Calculated properties

| formula | space group | theory | result |
|---|---|---|---|
| Nb3Co3Ge2Si | P-62m | PBEsol | conventional cell volume 122.0 Å³; number of atoms in the cell 9 |
| Ba4Pt4Ga6SnPb | P1 | PBEsol | conventional cell volume (16 atoms) 384.4 Å³ |
| CoAgNi2Ge4 | Pm | PBEsol | conventional cell volume 113.0 Å³; number of atoms in the cell 8; volume per atom 14.13 Å³ |
| AgHgAsO4 | Fdd2 | r2SCAN | conventional cell volume 808.6 Å³; number of atoms in the cell 56; volume per atom 14.44 Å³ |